compound  space group  case  functional  remark  result  experimental value
K2Se2  P-62m  -  r²SCAN  signs depend on the cell's orientation  SHG coefficient d11 -0.09 pm/V  -
RhCuCo4Ti2  P4/mmm, No. 123  (2+2) SL  GGA-PBEsol  -  formation energy -0.32 eV per atom  -
Sc2O2Se  P-3m1, No. 164  -3% strain applied along the [0001] axis  r²SCAN  -  a-axis lattice constant 3.621 Å; c-axis lattice parameter 6.269 Å; theoretical density 4.686 g/cm³; mean distance to the closest neighbouring atom 2.226 Å; shortest O–X distance (X in the first shell) 2.086 Å; maximum first-shell bond length around oxygen 2.147 Å  -
Ta2B  I4/mcm  -  r²SCAN  -  bulk resistivity times mean free path along the axis where the product is largest 18.3 ×10⁻¹⁶ Ω m²  -
Fm-3m LiI(100) on Pm-3m SrZrO3(100)  -  -  r2SCAN+rVV10  -  closest atomic contact across the interface 1.90 Å; interfacial dipole 2.68 eV  -
InZnGeAs3  Cm, No. 8  -  r²SCAN  -  formation energy -0.26 eV per atom  -
SrMn4Sb12  Im-3  -  r²SCAN  metallic, and in good metals electrons carry most of the heat  ratio of bulk modulus to shear modulus 1.49; longitudinal speed of sound 3.54 km/s; transverse sound velocity 2.11 km/s; average sound velocity 2.33 km/s; Debye temperature θD 234 K; κ_min 0.49 W/m-K  -
ScAg4Y3S8  R-3m, No. 166  -  r2SCAN+rVV10  -  ab-plane hole mass 0.75 m_0; hole mass parallel to the c-axis 0.65 m_0  -
LiAg2PaS4  P2/m  -  r²SCAN  -  volume per atom 20.2 Å³ per atom  -
Ga5InSe5S  Cm, No. 8  -  HSE06+D3(BJ)  -  wavenumber of the lowest-lying optical phonon at the Brillouin zone centre (negative if imaginary) 56.18 cm-1  -
InZnAu4Cu2  R-3m, No. 166  -  r²SCAN  -  mean atoms-in-molecules (AIM) charge on Cu 0.33 e; mean atoms-in-molecules (AIM) charge on Au -0.55 e; mean atoms-in-molecules (AIM) charge on Zn 0.67 e; mean atoms-in-molecules (AIM) charge on In 0.87 e  -
Np3FeK2O12  P-1, No. 2  -  r2SCAN+U  -  mean atoms-in-molecules (AIM) charge on K 0.92 e; mean atoms-in-molecules (AIM) charge on Fe 2.00 e; mean atoms-in-molecules (AIM) charge on Np 2.90 e; mean atoms-in-molecules (AIM) charge on O -1.04 e  -
C14H19NO3  P21, No. 4  -  r2SCAN+rVV10  -  mean atoms-in-molecules (AIM) charge on C 0.22 e; mean atoms-in-molecules (AIM) charge on H 0.10 e; mean atoms-in-molecules (AIM) charge on O -1.22 e; mean atoms-in-molecules (AIM) charge on N -1.27 e  -
CdZnS2  Pmc21  interstitial S, in the growth that favours it most  r2SCAN with HSE06 band edges  -  formation energy at the VBM for charge state +3 1.50 eV; formation energy at the VBM for charge state +2 0.99 eV; formation energy at the VBM for charge state +1 0.82 eV; formation energy at the VBM for charge state 0 1.35 eV; formation energy at the VBM for charge state -2 6.67 eV  -
MoBaTlF6  P-31c, No. 163  -  r2SCAN+U  -  modulus of the Mo atomic spin moment with SO coupling 1.74 μB; net spin moment μS from a spin-orbit calculation 3.00 μB per formula unit  -
IrMo4Ta5  P4/mmm, No. 123  -  r²SCAN  -  density of states at the Fermi level 0.50 per eV per atom  -
InAlCrF6  C2  -  r2SCAN+U  -  me*[010] 7.2 m_0; effective electron mass at 16° to the [101] direction 12 m_0; effective electron mass at 12° to the [10−1] direction 18 m_0  -
Ni5Ba6O15  R32, No. 155  +1% (10-10) biaxial strain  HSE  -  calculated band gap 2.44 eV  -
AlB3C3  R-3c, No. 167  -  r²SCAN  -  magnetic moment 0.00 μB/atom  -
α-mercury sulfide  -  external pressure of 2 GPa  rev-vdW-DF2  doubtful: two programs disagree under rev-vdW-DF2  calculated band gap 0.93 eV  HgS (P3121) at ambient pressure: band gap = 2.0 eV (red form)
SnPtSe  Pca21, No. 29  -  r²SCAN  -  C44 52.0 GPa; C55 53.4 GPa; C66 52.5 GPa  -
Zn2PbTl2S4  C2/m, No. 12  -  SevenNet-l3i5 (machine-learned potential)  without LO-TO splitting  highest Γ-point phonon frequency 266 cm-1  -
GeTe  Pnma  -  r2SCAN+rVV10  -  hole density-of-states effective mass 0.49 m_0; effective density of states for holes at T = 300 K 8.7e+18 per cm³; ΔE(VB1–VB2) 0.24 eV  -
P-copper tungsten sulfide  -  -  r2SCAN+rVV10  -  mean atoms-in-molecules (AIM) charge on Cu 0.52 e; mean atoms-in-molecules (AIM) charge on W 1.67 e; mean atoms-in-molecules (AIM) charge on S -0.68 e  -